## Rh₃PtAl₄ intermetallic [R3̄m]
r²SCAN results
unit cell volume (hexagonal axes): 324.0 Å³
number of atoms in the cell: 24

## Rb₂TeCl₄I₂ [I4/m]
r²SCAN results
cell volume V: 657.4 Å³
number of atoms in the cell: 18
volume per atom: 36.52 Å³

## Cd₂SeS [P4̄m2]
revPBE+D3(BJ) results
cell volume V: 106.5 Å³
number of atoms in the cell: 4

## cadmium zinc beryllium oxide (CdZnBe₂O₄) [Pc]
r²SCAN results
unit-cell volume: 156.0 Å³
number of formula units Z: 2

## barium aluminum sulfide (Ba₂AlS₄) [P1̄]
r2SCAN+rVV10 results
volume of the conventional unit cell (28 atoms): 754.3 Å³
volume per atom: 26.94 Å³

## bismuth diselenide [C2/m]
rev-vdW-DF2 results
unit cell volume (24 atoms): 665.6 Å³

## titanium zinc bromide (Ti₂ZnBr₄) [C2/m]
rev-vdW-DF2 results
cell volume V (14 atoms): 384.4 Å³

## RuTi3Al4 [P4/mmm]
GGA-PBEsol results
unit-cell volume (Z = 1): 121.1 Å³

## PbSi₄C₇ [P6̄]
DFT-LDA results
unit-cell volume (Z = 1): 161.1 Å³

## lead metastannate [I4/m]
GGA-PBE results
unit cell volume: 730.4 Å³
number of atoms in the cell: 40
volume per atom: 18.26 Å³

## Pb2ZrTiO6 [P4mm]
DFT-LDA results
volume of the unit cell (10 atoms): 131.2 Å³
volume per atom: 13.12 Å³

## rubidium magnesium chromium bromide (RbMgCrBr₆) [P312]
PET-OMat-S (machine-learned potential) results
unit cell volume: 311.8 Å³
number of atoms in the cell: 9